| Crystal | Space group | Theory | Result |
|---|---|---|---|
| NiPdGe | P4/nmm, No. 129 | PBE | unit-cell volume (Z = 2) 83.40 Å³ |
| potassium niobium oxide (KNbO3) | P6_3/mmc, No. 194 | r2SCAN | unit-cell volume (Z = 6) 410.1 Å³ |
| LuBeGe | P-6m2, No. 187 | r2SCAN | unit-cell volume (Z = 1) 50.43 Å³ |
| TaCo | Pm-3m, No. 221 | PBEsol | unit-cell volume (Z = 1) 27.88 Å³; volume per atom 13.94 Å³ |
| ThGeTe | I4/mmm | r2SCAN | unit-cell volume (Z = 4) 329.4 Å³ |
| Zr2O | Pnnm, No. 58 | r2SCAN | unit-cell volume 95.30 Å³; number of atoms in the cell 6 |
| Tb4Sb3Te | Pm-3m, No. 221 | r2SCAN+rVV10 | unit-cell volume 235.0 Å³; number of atoms in the cell 8; volume per atom 29.37 Å³ |
| MnV2O4 | Fd-3m, No. 227 | PBE | unit-cell volume (56 atoms) 609.3 Å³ |
| Ag2CuRu | P4mm | PBEsol | unit-cell volume 57.86 Å³; number of formula units Z 1 |
| K2HgPt(CN)6·2H2O | P21/c | r2SCAN+rVV10 | unit-cell volume (44 atoms) 678.0 Å³; volume per atom 15.41 Å³ |
| ilmenite zinc metastannate | - | SevenNet-0 (machine-learned potential) | unit-cell volume (hexagonal axes) 357.5 Å³; number of formula units Z 6 |
| cubic perovskite PbMoO3 | Pm-3m | r2SCAN | unit-cell volume (5 atoms) 63.93 Å³ |
| LaFeF6 | Fm-3m, No. 225 | r2SCAN | unit-cell volume (32 atoms) 621.7 Å³; volume per atom 19.43 Å³ |
| Y4As3S | I4/mmm | r2SCAN | unit-cell volume (Z = 2) 381.0 Å³; volume per atom 23.81 Å³ |
| NaBaP3O9·3H2O | P-1, No. 2 | r2SCAN | unit-cell volume (46 atoms) 544.2 Å³ |
| WC-type niobium mononitride | P-6m2, No. 187 | PBEsol | unit-cell volume 21.31 Å³; number of formula units Z 1 |
| CaHfSb2 | R-3m, No. 166 | r2SCAN+rVV10 | unit-cell volume (hexagonal axes, 12 atoms) 331.1 Å³; volume per atom 27.59 Å³ |
| AgCNS | Pnnm, No. 58 | r2SCAN | unit-cell volume 320.7 Å³; number of atoms in the cell 16; volume per atom 20.04 Å³ |
| chalcopyrite copper aluminium diselenide | - | r2SCAN | unit-cell volume (16 atoms) 345.8 Å³; volume per atom 21.61 Å³ |
| YTiNbO6 | P-31c, No. 163 | r2SCAN | unit-cell volume 223.6 Å³; number of atoms in the cell 18 |
| Ag2MoBr6 | R-3 | r2SCAN+rVV10 | unit-cell volume (hexagonal axes) 716.3 Å³; number of atoms in the cell 27; volume per atom 26.53 Å³ |
| (H3O)8NiSn3(Cl2)Cl22·32H2O | P1 | r2SCAN+rVV10 | unit-cell volume (Z = 1) 1718 Å³ |
| Gd2Mg3Tl3 | Fmmm | LDA | unit-cell volume (Z = 4) 753.3 Å³ |
| Re6IrCo | P4/mmm, No. 123 | PBEsol | unit-cell volume (Z = 1) 111.4 Å³ |